Computed values

1. ZnFr<sub>4</sub>As<sub>2</sub> (R-3m): HSE06 hybrid DFT cell volume V (hexagonal axes, 21 atoms) 1023 Å³
2. VCr<sub>3</sub>Cu<sub>2</sub>S<sub>8</sub> (R-3m): DFT (PBEsol) cell volume V (hexagonal axes, 42 atoms) 683.2 Å³
3. BN (F-43m): r2SCAN meta-GGA cell volume V (8 atoms) 47.03 Å³
4. Mg<sub>2</sub>CaSb<sub>2</sub> (P-3m1): r2SCAN meta-GGA cell volume V (5 atoms) 142.7 Å³
5. ReO3-type WO<sub>3</sub>: DFT (PBEsol) cell volume V 55.23 Å³, number of formula units Z 1
6. TaNb<sub>11</sub> (Cmmm): vdW-DF3-opt2 cell volume V 426.8 Å³, number of atoms in the cell 24, volume per atom 17.78 Å³
7. Ag<sub>2</sub>AsOF<sub>5</sub> (Imm2): DFT (PBEsol) cell volume V 307.2 Å³, number of formula units Z 2
8. GaAlZr<sub>10</sub>Hf<sub>2</sub>Sb<sub>4</sub> (Imm2): r²SCAN+D3(BJ)-ATM cell volume V 783.3 Å³, number of atoms in the cell 36, volume per atom 21.76 Å³
9. CuXeI (P4/nmm): r²SCAN+D4 cell volume V (Z = 2) 221.9 Å³
10. Ir<sub>9</sub>Sc<sub>3</sub>B<sub>4</sub> (R-3m): DFT (PBE) cell volume V (hexagonal axes) 676.3 Å³, number of atoms in the cell 48, volume per atom 14.09 Å³
11. Sc<sub>3</sub>Y<sub>3</sub>C<sub>2</sub> (C2): r2SCAN meta-GGA cell volume V 361.0 Å³, number of atoms in the cell 16, volume per atom 22.56 Å³
12. CoPdNi2 (R3m): EAM (force field) cell volume V (hexagonal axes) 145.8 Å³, number of atoms in the cell 12, volume per atom 12.15 Å³
13. Li9NTe3 (Pm-3m): HSE06 hybrid DFT cell volume V 221.3 Å³, number of atoms in the cell 13, volume per atom 17.02 Å³
14. CdZn<sub>2</sub>Mg<sub>3</sub>Te<sub>6</sub> (P31m): PBEsol+U cell volume V 379.7 Å³, number of atoms in the cell 12
15. AgBaLi<sub>2</sub> (P4/nmm): r2SCAN meta-GGA cell volume V 243.7 Å³, number of formula units Z 2
16. YAg2Zn2 (I4/mmm): SG4 cell volume V 187.1 Å³, number of atoms in the cell 10
17. Bi3AlO6 (R3, #146): r²SCAN+D4 cell volume V (hexagonal axes, 30 atoms) 419.4 Å³
18. Sb<sub>2</sub>S<sub>3</sub> (Fd-3m): HSE06+D3 cell volume V (Z = 16) 2385 Å³, volume per atom 29.81 Å³
19. NaAcSe2 (R-3m): r²SCAN+rVV10 cell volume V (hexagonal axes, 12 atoms) 359.9 Å³
20. PdPtTe2 (P21/m): DFT (PBEsol) cell volume V (Z = 2) 177.9 Å³
21. Hf<sub>2</sub>Ca<sub>3</sub>Te<sub>7</sub> (I4/mmm): DFT (PBEsol) cell volume V 779.3 Å³, number of formula units Z 2, volume per atom 32.47 Å³
22. PdAg<sub>2</sub>Cu (I4/mmm): optB88-vdW cell volume V (Z = 2) 128.4 Å³, volume per atom 16.05 Å³
23. Nb<sub>11</sub>AgLi<sub>60</sub>O<sub>60</sub> (P2/m): r2SCAN meta-GGA cell volume V (132 atoms) 1274 Å³
24. Hf4ZrMn5 (P4/mmm): r2SCAN meta-GGA cell volume V 180.5 Å³, number of formula units Z 1